| compound | symmetry | method | result |
|---|---|---|---|
| InRu<sub>2</sub>La<sub>8</sub> | #12 | r²SCAN | closest La–Ru contact distance 2.84 angstrom; shortest La–La distance 3.20 angstrom; closest La–In contact distance 3.52 angstrom |
| Sn<sub>4</sub>Mn<sub>4</sub>Nd<sub>3</sub> | #71 | r²SCAN | closest Mn–Sn contact distance 2.77 angstrom; closest Nd–Sn contact distance 3.24 angstrom |
| Mn<sub>2</sub>AgCl<sub>8</sub> | #2 | r2SCAN+U+rVV10 | closest Mn–Cl contact distance 2.19 angstrom; closest Ag–Cl contact distance 2.46 angstrom |
| CoCd<sub>2</sub>PbF<sub>8</sub> | #10 | r2SCAN+U | closest Co–F contact distance 2.14 angstrom; closest Cd–F contact distance 2.28 angstrom; closest Pb–F contact distance 2.44 angstrom |
| Ag<sub>2</sub>BaS<sub>2</sub> | #62 | r²SCAN | closest Ag–S contact distance 2.54 angstrom; closest Ba–S contact distance 3.21 angstrom |
| ordered Hf<sub>0.25</sub>Ti<sub>0.75</sub>N | #221 | r²SCAN | closest Hf–N contact distance 2.16 angstrom; closest Ti–N contact distance 2.16 angstrom |
| MgFeSb6 | C2/m | r2SCAN+rVV10 | closest Fe–Sb contact distance 2.58 angstrom; closest Mg–Sb contact distance 2.83 angstrom |
| Ru<sub>7</sub>Y<sub>4</sub>Ge<sub>6</sub> | #229 | r²SCAN | closest Ru–Ge contact distance 2.58 angstrom; closest Y–Ru contact distance 2.95 angstrom |